{"compound": "rock-salt potassium chloride", "method": "vdW-DF-cx", "unit cell volume (8 atoms) [Å³]": 249.2}
{"compound": "ordered In₀.₇₅Ga₀.₂₅Se₀.₅S₀.₅", "space_group": "R3m", "method": "HSE06+D3(BJ)", "unit cell volume (hexagonal axes) [Å³]": 612.5, "number of atoms in the cell": 24}
{"compound": "Nb₂NiRh₃Al₆", "space_group": "I4mm", "method": "r²SCAN", "unit cell volume [Å³]": 339.4, "number of formula units Z": 2}
{"compound": "CsTi₃SnBi₄", "space_group": "P6/mmm", "method": "r²SCAN+rVV10", "unit cell volume (9 atoms) [Å³]": 271.8}
{"compound": "ordered Zr₀.₅Ti₀.₅O₂", "space_group": "I4̄m2", "method": "MACE-MPA-0 (machine-learned potential)", "unit cell volume (12 atoms) [Å³]": 161.0}
{"compound": "Sr₂PtH₄", "space_group": "I4/mmm", "method": "B3PW91", "unit cell volume [Å³]": 208.4, "number of atoms in the cell": 14, "volume per atom [Å³]": 14.89}
{"compound": "ordered Ge₀.₃₇₅Si₀.₆₂₅", "space_group": "P4̄3m", "method": "LDA", "unit cell volume (8 atoms) [Å³]": 165.0}
{"compound": "NaLiTa₂O₆", "space_group": "R3", "method": "MACE-MPA-0 (machine-learned potential)", "unit cell volume (hexagonal axes) [Å³]": 351.5, "number of formula units Z": 3, "volume per atom [Å³]": 11.72}